Calculated properties

In (101) in contact with K-terminated KMgF3 (001) (cubic perovskite type) by r²SCAN+rVV10 (remark: this method failed a lab check: a work of adhesion's change between two substrates) → work of separation W_sep 0.23 J/m², work of adhesion (capped at twice the metal surface energy) 0.23 J/m², equilibrium wetting angle θeq 124 deg
CaAl2Si2-type BaMg2As2 (P-3m1), Cr substitutional on Mg (CrMg) by r²SCAN+rVV10 with HSE06 band edges → transition level ε(+2/+1) measured from the VBM 0.19 eV, transition level ε(+2/+1) measured down from the CBM 1.48 eV, transition level ε(+1/0) measured from the VBM 0.56 eV, donor ionization energy (+1/0) 1.11 eV, acceptor ionization energy (0/-1) 1.04 eV, transition level ε(0/-1) measured down from the CBM 0.63 eV
Sc10In3Sb3 (P-62m) by DFT (r2SCAN) → intraband plasma frequency 1.43 eV, square root of the mean-square Fermi velocity 1.93 ×10⁵ m/s, ρ0λ product 49.6 ×10⁻¹⁶ Ω m², plasma frequency along the direction where it is lowest 1.11 eV, max. plasma freq. 1.57 eV, ρλ product along the best axis 42.4 ×10⁻¹⁶ Ω m²
CaMg3Se4 (Cm) by r²SCAN+D3(BJ) → calculated Eg 3.25 eV
Bi2NpMoO8 (C2/m) by r²SCAN+U → formation energy -1.98 eV per atom
Ba2AgTeO6 (I4/m) by DFT (r2SCAN) → centroid of the Ag-projected phonon DOS 145 cm⁻¹, centroid of the Ba-projected phonon DOS 100 cm⁻¹, centroid of the Te-projected phonon DOS 243 cm⁻¹, centroid of the O-projected phonon DOS 369 cm⁻¹
PbSnMgTe3 (C2/c), C2 atomic arrangement with 71% mixed pairs by AK13 (remark: doubtful) → CBM effective mass 0.28 m_0
Cs2KAuF6 (Fm-3m) by DFT-PBEsol (remark: doubtful: a missing or small moment may come from starting with too little spin, or none) → lowest optical-branch frequency at the BZ center (negative for an imaginary mode) -199.4 cm⁻¹
NiFeTeO6 (P42nm) by r²SCAN+U → rms vibrational amplitude of nickel along a single axis at T = 298 K 0.058 Å, rms vibrational amplitude of iron along a single axis at T = 298 K 0.064 Å, rms vibrational amplitude of tellurium along a single axis at T = 298 K 0.053 Å, rms vibrational amplitude of oxygen along a single axis at T = 298 K 0.076 Å
TaNiGe (Pnma), (013) surface, non-spin-polarized by DFT (r2SCAN) → specific surface energy 2.20 J/m²
CaAgTeBr (R-3m) by PET-MAD-S 1.6+D3(BJ) (machine-learned potential) → Voigt–Reuss–Hill shear modulus 12.91 GPa, VRH-averaged elastic modulus E 33.57 GPa, stiffness matrix element C11 57.07 GPa, stiffness matrix element C12 27.51 GPa, stiffness matrix element C13 19.28 GPa, stiffness matrix element C33 28.11 GPa
MgCu2Si2 (I4/mmm) by DFT (r2SCAN) → bulk modulus B0 109 GPa
ordered Sr0.5Ca0.5Si (Pmc21) by DFT (r2SCAN) → imaginary part of the interband dielectric function at 3 eV 14, imaginary part of the interband dielectric function at 5 eV 6.8
Ba2GeTe2Se2 (P21/m), N on Te's site, site 2e at 0.61 0.25 0.91, in the growth that favours it most by r²SCAN+rVV10 with HSE06 band edges → defect formation energy with EF halfway between the VBM and CBM 3.50 eV
CuAsSe2 (Cm) by hybrid DFT (HSE06) → calculated Eg 0.17 eV
Pb3Ga3Ge2SbO14 (P321), conduction-band electrons by HSE06 + SOC → S at carrier concentration 1e+18 cm⁻³ and T = 600 K -507 μV K⁻¹, S at carrier concentration 1e+19 cm⁻³ and T = 600 K -311 μV K⁻¹, S at carrier concentration 1e+20 cm⁻³ and T = 600 K -134 μV K⁻¹
orthorhombic CrI2 by r²SCAN+U+rVV10 → m*_DOS,h 2.8 m_0, hole effective density of states (Nv) at 300 K 1.2e+20 cm^-3, energy separation to the next valence band of the same spin 0.00 eV
K2Cr2TiS6 (C2/m) by hybrid DFT (HSE06) → calculated direct band gap 1.87 eV
ordered Ba0.5Sr0.5AgP (P-3m1) by DFT-PBEsol → volume 23.9 A^3/atom
RuPd2Pt9 (P4/mmm) by DFT (r2SCAN) → size of the Pd NMR quadrupolar coupling CQ 10.6 MHz, max. NQR freq. (Pd) 3.16 MHz
C18H12Br4 (P-1), at 6 gigapascals by r²SCAN+D3(BJ) → calculated Eg 1.19 eV
C6H2Ag2N2O4 (P43) by r²SCAN+rVV10 → electron eff. mass (ab plane) 7.8 m_0, me* along c 5.7 m_0
TeO3 (R-3c), Te 3d core level, reference: NiTe2, in space group 164 by DFT (r2SCAN) → EB measured from E_VBM 575.16 eV, binding energy shift ΔEB 2.54 eV, initial-state component of the XPS chemical shift 0.85 eV, relaxation contribution to the binding energy shift 1.69 eV
HfCuGe (P63/mmc) by DFT (r2SCAN) → mean ε2 over 800–2500 nm (interband only, no Drude term) 21
VMnIrRh (Pmmm), (001) in-plane biaxial strain of +1.5% by DFT-PBEsol (remark: doubtful) → longest center-to-vertex distance in the Mn coordination polyhedron 2.671 Å, lattice strain Δd/d0 of the (001) planes -1.451 %
HoNi4P2 (P42/mnm) by DFT (r2SCAN) → mean Bader effective charge QB of Ho 1.65 e, mean Bader effective charge QB of Ni 0.00 e, mean Bader effective charge QB of P -0.81 e
Eu2B2O5 (P21/c) by DFT (r2SCAN) → mass per unit volume 5.56 g/cc, energy above the lowest-energy combination of other phases 44 meV/atom, cohesive energy per atom 6.39 eV per atom
Na2BaGeTe4 (I-42m) by r²SCAN+rVV10 → mean Bader effective charge QB of Na 0.85 e, mean Bader effective charge QB of Ba 1.38 e, mean Bader effective charge QB of Ge 0.44 e, mean Bader effective charge QB of Te -0.88 e
Sc2NiAg (P4/mmm), (110) surface, 9.0-Å-thick slab by DFT-PBEsol → work function 3.45 eV
MnPd4Pt (P2/m) by DFT (r2SCAN) → elastic constant C11 274 GPa, elastic constant C12 144 GPa, elastic constant C13 130 GPa, elastic constant C22 270 GPa, elastic constant C23 122 GPa, elastic constant C33 304 GPa
Hf5Ta2TlPbB10 (P3m1) by DFT (r2SCAN) → net magnetization 0.00 μB/atom
RhIrPt (I4mm) by DFT (r2SCAN) → shortest Rh–Ir distance 2.65 Å, distance between nearest platinum atoms 2.73 Å